{"formula": "CsCl-type RhMg", "xc": "DFT (r2SCAN)", "plasma energy [eV]": 7.2, "root mean square Fermi speed [×10⁶ m/s]": 0.81, "states of both spins at Fermi level [per eV per atom]": 0.45, "electron phonon coupling lambda": 0.19, "transport electron phonon coupling": 0.20, "phonon energy below which half of the transport coupling lies [meV]": 14}
{"formula": "Pt2LaB", "sg": "#180", "xc": "DFT (r2SCAN)", "plasma energy [eV]": 2.7, "root mean square Fermi speed [×10⁶ m/s]": 0.44, "coupling weighted logarithmic mean phonon energy [meV]": 11, "coupling weighted root mean square phonon energy [meV]": 24, "lambda times mean square phonon energy [meV²]": 180, "phonon energy below which half of lambda lies [meV]": 9.9}
{"formula": "ordered TiGe1.5Si0.5", "sg": "#20", "xc": "DFT (r2SCAN)", "plasma energy [eV]": 5.0, "root mean square Fermi speed [×10⁶ m/s]": 0.66, "coupling weighted logarithmic mean phonon energy [meV]": 22, "coupling weighted root mean square phonon energy [meV]": 26, "lambda times mean square phonon energy [meV²]": 200, "phonon energy below which half of lambda lies [meV]": 24}
{"formula": "W7Ti", "sg": "#123", "xc": "PBEsol with spin–orbit coupling", "plasma energy [eV]": 5.9, "root mean square Fermi speed [×10⁶ m/s]": 0.72, "states of both spins at Fermi level [per eV per atom]": 0.40, "electron phonon coupling lambda": 0.18, "transport electron phonon coupling": 0.19, "phonon energy below which half of the transport coupling lies [meV]": 21}
{"formula": "Ca2NiSi3", "sg": "Fmmm", "xc": "DFT (r2SCAN)", "plasma energy [eV]": 3.4, "root mean square Fermi speed [×10⁶ m/s]": 0.48, "coupling weighted logarithmic mean phonon energy [meV]": 25, "coupling weighted root mean square phonon energy [meV]": 30, "lambda times mean square phonon energy [meV²]": 260, "phonon energy below which half of lambda lies [meV]": 26}
{"formula": "InMgTm", "sg": "#189", "xc": "DFT (r2SCAN)", "plasma energy [eV]": 2.1, "root mean square Fermi speed [×10⁶ m/s]": 0.56, "coupling weighted logarithmic mean phonon energy [meV]": 11, "coupling weighted root mean square phonon energy [meV]": 14, "lambda times mean square phonon energy [meV²]": 20, "phonon energy below which half of lambda lies [meV]": 12}
{"formula": "TbAu2Al2", "sg": "P4/nmm", "xc": "DFT (r2SCAN)", "plasma energy (a) [eV]": 6.0, "plasma energy (c) [eV]": 4.7}
{"formula": "InIrRuY2", "sg": "#44", "xc": "DFT (r2SCAN)", "plasma energy (a) [eV]": 3.4, "plasma energy (b) [eV]": 3.2, "plasma energy (c) [eV]": 3.4}
{"formula": "Ga3Zn9Mo2", "sg": "#164", "xc": "DFT (r2SCAN)", "plasma energy [eV]": 4.2, "root mean square Fermi speed [×10⁶ m/s]": 0.66, "states of both spins at Fermi level [per eV per atom]": 0.24, "electron phonon coupling lambda": 0.37, "transport electron phonon coupling": 0.41, "phonon energy below which half of the transport coupling lies [meV]": 17}